Compound; Space group; Functional; Remark; Result
CsTi2ICl4; No. 12; r2SCAN+rVV10; -; "unit cell volume 464.6 Å³; number of atoms in the cell 16; volume per atom 29.04 Å³"
ZnGeAsP; No. 24; HSE06+D3; -; unit cell volume (Z = 4) 329.1 Å³
YSc2Hf3N6; C2/m; r2SCAN meta-GGA; -; "unit cell volume 287.3 Å³; number of formula units Z 2"
K2TlTe2; No. 72; r2SCAN+rVV10; -; "unit cell volume 797.4 Å³; number of formula units Z 4; volume per atom 39.87 Å³"
CuCrO4; No. 63; DFT (PBEsol); -; "unit cell volume (24 atoms) 276.0 Å³; volume per atom 11.50 Å³"
Pb4SSeTe2; No. 12; MACE-MPA-0 (machine-learned potential); -; unit cell volume (16 atoms) 512.3 Å³
LaZr2Ga2; No. 139; DFT (PBEsol); -; "unit cell volume 228.3 Å³; number of formula units Z 2; volume per atom 22.83 Å³"
ZnIn2SiP4; No. 121; HSE06 hybrid DFT; -; unit cell volume (16 atoms) 356.1 Å³
Sn2GeSSe5; Cm; r2SCAN+rVV10; -; "unit cell volume 446.7 Å³; number of formula units Z 2; volume per atom 24.82 Å³"
SnSi3C2Ge2; No. 25; PET-OMAD-S (machine-learned potential); doubtful: it relaxed to a cell whose proportions differ from the given one's by over 8%; "unit cell volume 131.3 Å³; number of atoms in the cell 8"
NaCaAs; No. 62; r2SCAN meta-GGA; -; "unit cell volume (Z = 4) 317.4 Å³; volume per atom 26.45 Å³"
Sr; No. 229; DFT (PBEsol); -; unit cell volume (2 atoms) 102.2 Å³